First-principles data

[PET-MAD-S 1.6 (machine-learned potential)] Nb3Mo [#225]: ΔEf = -0.03 eV atom⁻¹
[r²SCAN+rVV10] CdZnTeSe [#160] (remark: without LO-TO splitting): highest phonon wavenumber at q = 0 (without LO–TO splitting) = 186 cm-1
[r2SCAN] B1 indium(III) phosphide, substitutional Fe impurity at the In site (Fe_In), 25% Fe doping: unit-cell parameter a = 5.424 Å, average distance from the dopant site to its 6 nearest neighbors = 2.727 Å, volumetric strain based on volume per atom = -3.751 %
[LDA] In3Al4SbAs6 [Cm] (remark: doubtful: the gap is so narrow that the bands may be inverted): hole eff. mass (directional harmonic avg.) = 0.289 m_0